First-principles data

crystal & space group & system & expt. & functional & remark & result \\
\hline
CaGaMg2N3 & Cm & - & - & r²SCAN & without LO-TO splitting & top zone-centre optical mode 787 cm-1 \\
carborundum (SiC) & P-6m2 & -1% biaxial strain in the (0001) plane & unstrained SiC (6H, P63mc): band gap = 3.03 eV (300 K) & LDA (VWN) & - & theoretical energy band gap 1.65 eV \\
F5Fe2Li & Cmcm & - & - & r2SCAN+U & - & crystal density 3.46 g cm⁻³; energy relative to competing phases 65 meV/atom \\
AlGaIn2Sb4 & P-42m & - & - & GGA-PBEsol & - & average volume per atom 31.7 Å3/atom \\
zirconium oxide (ZrO2) & P4_2/nmc & - & ZrO2 (baddeleyite, P21/c): formation enthalpy = -258.2 kcal/mol, or -3.732 eV/atom & MACE-MPA-0+D3(BJ) (machine-learned potential) & - & formation energy from the elements -3.56 eV per atom \\
rhombohedral perovskite potassium niobium oxide & - & - & - & GGA-PBEsol & - & theoretical minimum direct energy gap 2.989 eV \\
AuGeTh & P6_3/mmc & - & - & r²SCAN & - & formation energy from the elements -0.80 eV per atom \\
half-Heusler AsCoTi & - & start: r²SCAN & - & GW (G0W0 from r2SCAN) & - & theoretical energy band gap 1.61 eV \\